PBEsol+DMFT run on FeCr4 (I4/m) finished: Sommerfeld parameter γ = 31.080 mJ/(mol K²)